DFT results

- ScCdNaF6 (P4_2nm): r2SCAN shifted to the HSE06 gap refractive index at 589 nm (across c) 1.46, refractive index at 589 nm (along c) 1.49
- InMg15 (P-6m2): r²SCAN absorption of a small sphere in water (400 to 700 nm) 4.5 μm²/μm³, absorption of a small sphere in water (700 to 1350 nm) 1.1 μm²/μm³
- OsPtRbO6 (Imma): r²SCAN resistivity times mean free path along worst axis 53.1 ×10⁻¹⁶ Ω m², spin polarisation of current -21 %
- RhPrSi (P4/nmm): PBEsol formation energy -0.94 eV/atom
- RhSbS (P2_13), electron carriers: HSE06+SOC Seebeck coefficient at 600 K (doping 1e+18 per cm³) -765 μV/K, Seebeck coefficient at 600 K (doping 1e+19 per cm³) -566 μV/K, Seebeck coefficient at 600 K (doping 1e+20 per cm³) -369 μV/K, Seebeck coefficient at 600 K (doping 1e+21 per cm³) -180 μV/K
- BaCo2P2O8 (R-3), T = 600 K: r2SCAN+U frequency below which heat is carried (50%) 64 cm-1, frequency below which heat is carried (90%) 280 cm-1
- YbCsTe4 (P4/nbm): r2SCAN+rVV10 mean Bader basin volume (Cs) 40.7 Å³, mean Bader basin volume (Yb) 16.9 Å³, mean Bader basin volume (Te) 39.8 Å³
- TiB2 (10-12) (P6/mmm) grown on TiC (100) (Fm-3m): r2SCAN+rVV10 work of separation 4.28 J/m², shortest distance across 1.62 Å, contact potential -1.15 eV